{"formula": "Y2TeO6", "sg": "P212121", "case": "electrons", "xc": "HSE06 + spin-orbit coupling", "S at carrier concentration 1e+18 cm⁻³ and T = 300 K [μV K⁻¹]": -422, "S at carrier concentration 1e+19 cm⁻³ and T = 300 K [μV K⁻¹]": -230, "S at carrier concentration 1e+20 cm⁻³ and T = 300 K [μV K⁻¹]": -78}
{"formula": "orthorhombic BaSi2", "case": "electron carriers", "xc": "HSE06 + spin-orbit coupling", "S at carrier concentration 1e+18 cm⁻³ and T = 300 K [μV K⁻¹]": -515, "S at carrier concentration 1e+19 cm⁻³ and T = 300 K [μV K⁻¹]": -322, "S at carrier concentration 1e+20 cm⁻³ and T = 300 K [μV K⁻¹]": -166, "S at carrier concentration 1e+21 cm⁻³ and T = 300 K [μV K⁻¹]": -81}
{"formula": "Na3RhCl6", "sg": "P-31c", "case": "electron carriers", "xc": "r2SCAN + spin-orbit coupling", "remark": "The electrons are so heavy that they may hop rather than move in bands, which the calculation assumes", "S at carrier concentration 1e+18 cm⁻³ and T = 300 K [μV K⁻¹]": -706, "S at carrier concentration 1e+19 cm⁻³ and T = 300 K [μV K⁻¹]": -508, "S at carrier concentration 1e+20 cm⁻³ and T = 300 K [μV K⁻¹]": -309}
{"formula": "Ge3(PO4)F3", "sg": "P1", "case": "mobile holes (h⁺)", "xc": "r2SCAN + spin-orbit coupling", "S at carrier concentration 1e+18 cm⁻³ and T = 300 K [μV K⁻¹]": 616, "S at carrier concentration 1e+19 cm⁻³ and T = 300 K [μV K⁻¹]": 419, "S at carrier concentration 1e+20 cm⁻³ and T = 300 K [μV K⁻¹]": 231, "S at carrier concentration 1e+21 cm⁻³ and T = 300 K [μV K⁻¹]": 106}
{"formula": "AgGe2As3", "sg": "Cc", "case": "electron carriers", "xc": "HSE06 + spin-orbit coupling", "S at carrier concentration 1e+18 cm⁻³ and T = 300 K [μV K⁻¹]": 31, "S at carrier concentration 1e+19 cm⁻³ and T = 300 K [μV K⁻¹]": 9, "S at carrier concentration 1e+20 cm⁻³ and T = 300 K [μV K⁻¹]": -56}
{"formula": "Sr2InF7", "sg": "P21/c", "case": "electron carriers", "xc": "r2SCAN + spin-orbit coupling", "S at carrier concentration 1e+18 cm⁻³ and T = 300 K [μV K⁻¹]": -427, "S at carrier concentration 1e+19 cm⁻³ and T = 300 K [μV K⁻¹]": -233, "S at carrier concentration 1e+20 cm⁻³ and T = 300 K [μV K⁻¹]": -78}
{"formula": "La2Cu2O2TeSe", "sg": "P4mm", "case": "mobile holes (h⁺)", "xc": "r2SCAN + spin-orbit coupling", "S at carrier concentration 1e+18 cm⁻³ and T = 300 K [μV K⁻¹]": 456, "S at carrier concentration 1e+19 cm⁻³ and T = 300 K [μV K⁻¹]": 265, "S at carrier concentration 1e+20 cm⁻³ and T = 300 K [μV K⁻¹]": 116, "S at carrier concentration 1e+21 cm⁻³ and T = 300 K [μV K⁻¹]": 47}
{"formula": "ZnBeS2", "sg": "I-42d", "case": "electron carriers", "xc": "r2SCAN + spin-orbit coupling", "S at carrier concentration 1e+18 cm⁻³ and T = 300 K [μV K⁻¹]": -385, "S at carrier concentration 1e+19 cm⁻³ and T = 300 K [μV K⁻¹]": -196, "S at carrier concentration 1e+20 cm⁻³ and T = 300 K [μV K⁻¹]": -65, "S at carrier concentration 1e+21 cm⁻³ and T = 300 K [μV K⁻¹]": -34}